DFT results

r2SCAN meta-GGA predicts that Ra3AsI3 (Pmmm, no. 47) has a conventional cell volume of 357.6 Å³ and a number of formula units Z of 1.
r²SCAN+D4 gives Ca2SeH2 (P-3m1) a volume of the unit cell of 92.69 Å³ and a number of atoms in the cell of 5.
r2SCAN meta-GGA predicts that IrO3 (P6322) has a conventional cell volume of 83.68 Å³ and a number of formula units Z of 2.
LAK predicts that GaBAs2 (R3m, no. 160) has a unit cell volume (hexagonal axes) of 226.4 Å³ and a number of atoms in the cell of 12.
DFT (PBE) gives In2PAs (P3m1, no. 156) a unit cell volume of 112.0 Å³ and a number of formula units Z of 1.
r2SCAN meta-GGA predicts that AlMo2B2 (P4/mbm, no. 127) has a volume of the conventional unit cell (10 atoms) of 108.2 Å³.
vdW-DF predicts that Ca2Cs2AsP (P4mm, no. 99) has a unit cell volume of 224.2 Å³ and a number of formula units Z of 1.
r2SCAN meta-GGA gives Cd2Mg7O9 (Immm, no. 71) a cell volume V (Z = 2) of 368.3 Å³.
PET-OMAD-S (machine-learned potential) gives ZnNb2Zr2 (I4/mmm, no. 139) a unit cell volume of 186.1 Å³ and a number of formula units Z of 2.
r²SCANh gives Sc3CuSiS7 (P6_3, no. 173) a conventional cell volume of 437.8 Å³ and a number of formula units Z of 2.
r²SCAN+rVV10 predicts that germanium(II) fluoride (P4_12_12, no. 92) has a conventional cell volume (Z = 4) of 186.7 Å³.
DFT (PBEsol) gives Ga7N2P5 (I-4m2, no. 119) a cell volume V of 483.4 Å³ and a number of atoms in the cell of 28.